Computed values

When Nb10CoRh [#12] (+3% isotropic strain within the (100) plane) is calculated with r2SCAN meta-GGA, the lowest q = 0 optical phonon frequency ν_opt (minus sign if imaginary) is -78.12 cm-1.

When ZrTaAg [#129] is calculated with DFT (PBEsol), the lowest q = 0 optical phonon frequency ν_opt (minus sign if imaginary) is 78.41 cm-1, the ab-plane electron-phonon resistivity at 300 K is 24.18 uOhm cm, the ρ_ph(300 K) along c is 35.62 uOhm cm, the electron-phonon interaction constant lambda is 0.573 and the electronic MFP λ_e (T = 300 K) is 4.265 nm.

We ran GFN1-xTB (tight binding) on InGa2Al2As5 [#119] (ε_[110] = -3%, uniaxial) and found that its lowest q = 0 optical phonon frequency ν_opt (minus sign if imaginary) is 24.04 cm-1.

When RhCuTe4 [#10] is calculated with SevenNet-l3i5 (machine-learned potential), the lowest q = 0 optical phonon frequency ν_opt (minus sign if imaginary) is 34.68 cm-1.

When Ga2GeS [#122] (4 GPa) is calculated with DFT (PBEsol), the lowest q = 0 optical phonon frequency ν_opt (minus sign if imaginary) is 64.13 cm-1.

We ran r2SCAN meta-GGA on GaAlBAs3 [#156] (5 GPa) and found that its lowest q = 0 optical phonon frequency ν_opt (minus sign if imaginary) is 57.92 cm-1, its direction-averaged lattice contribution to the thermal conductivity at 300 K is 35.80 W/mK, its κ_lat ⊥ c at 300 K is 39.58 W/mK, its lattice thermal conductivity κ_L along c at 300 K is 28.26 W/mK and its mean phonon thermal conductivity κ_ph at 300 K, excluding phonon-isotope scattering is 36.47 W/mK.

When NiSbTe [Pmn21] is calculated with DFT (PBEsol), the lowest q = 0 optical phonon frequency ν_opt (minus sign if imaginary) is 81.27 cm-1, the electron-phonon interaction constant lambda is 0.320 and the electronic MFP λ_e (T = 300 K) is 8.413 nm.

We ran r2SCAN meta-GGA on Cd5HgSe4Te2 [P3m1] (+1.5% uniaxial strain along [11-20]) and found that its lowest q = 0 optical phonon frequency ν_opt (minus sign if imaginary) is 16.61 cm-1.

When beta-krypton difluoride (1.5 GPa) is calculated with r²SCAN+rVV10, the lowest q = 0 optical phonon frequency ν_opt (minus sign if imaginary) is 36.05 cm-1.

When ZnCdSSe [#8] (1.5 GPa) is calculated with r²SCAN+D3(BJ)-ATM, the lowest q = 0 optical phonon frequency ν_opt (minus sign if imaginary) is 36.97 cm-1, the mean clamped-ion dielectric constant is 5.866 and the polarization-averaged long-wavelength refractive index is 2.422.

We ran PET-MAD-S 1.6 (machine-learned potential) on RbCaSbI6 [P312] and found that its lowest q = 0 optical phonon frequency ν_opt (minus sign if imaginary) is 19.88 cm-1.

We ran DFT (PBEsol) on NiCu2 [#139] (ε_[110] = -0.8%, uniaxial) and found that its lowest q = 0 optical phonon frequency ν_opt (minus sign if imaginary) is 161.8 cm-1.

When LaInF6 [#225] (+2% isotropic strain within the (001) plane) is calculated with r2SCAN meta-GGA, the lowest q = 0 optical phonon frequency ν_opt (minus sign if imaginary) is 50.93 cm-1, the mean clamped-ion dielectric constant is 1.950, the polarization-averaged long-wavelength refractive index is 1.396 and the linear birefringence (e-ray index minus o-ray index) is -0.001.

When ordered Sn0.25Si0.75 [#44] is calculated with DFT (PBEsol), the lowest q = 0 optical phonon frequency ν_opt (minus sign if imaginary) is 42.39 cm-1.

We ran PET-OMat-S (machine-learned potential) on Ru4FeGa5 [#123] and found that its lowest q = 0 optical phonon frequency ν_opt (minus sign if imaginary) is 55.13 cm-1.

We ran DFT (PBEsol) on TiPtAl2 [#225] and found that its lowest q = 0 optical phonon frequency ν_opt (minus sign if imaginary) is 143.5 cm-1.

We ran DFT (PBEsol) on MgYAu2Ga2 [P-3m1] and found that its lowest q = 0 optical phonon frequency ν_opt (minus sign if imaginary) is 48.64 cm-1.

When KTlAgTaSe4 [#23] is calculated with r²SCAN+D3(BJ)-ATM, the lowest q = 0 optical phonon frequency ν_opt (minus sign if imaginary) is 11.17 cm-1, the mean clamped-ion dielectric constant is 6.702 and the polarization-averaged long-wavelength refractive index is 2.589.

When NaHgSbS4 [#82] is calculated with DFT (PBEsol), the lowest q = 0 optical phonon frequency ν_opt (minus sign if imaginary) is 33.13 cm-1, the mean clamped-ion dielectric constant is 5.241, the polarization-averaged long-wavelength refractive index is 2.289 and the linear birefringence (e-ray index minus o-ray index) is 0.035.

When MgSc3O [#47] is calculated with HSE06 hybrid DFT, the lowest q = 0 optical phonon frequency ν_opt (minus sign if imaginary) is 151.3 cm-1.

When Au2InGaS4 [I-4] (on the lattice of Ag2InGaS4) is calculated with MACE-MPA-0 (machine-learned potential), the lowest q = 0 optical phonon frequency ν_opt (minus sign if imaginary) is -29.78 cm-1.

We ran DFT (PBEsol) on Ni6In5Sn [#155] and found that its lowest q = 0 optical phonon frequency ν_opt (minus sign if imaginary) is 65.36 cm-1.

When ZrW2S5Se [#8] (+1.5% isotropic strain within the (001) plane) is calculated with r²SCAN+rVV10, the lowest q = 0 optical phonon frequency ν_opt (minus sign if imaginary) is 58.22 cm-1.

We ran DFT (PBEsol) on VCrFe4 [#216] (remark: doubtful) and found that its lowest q = 0 optical phonon frequency ν_opt (minus sign if imaginary) is 49.70 cm-1.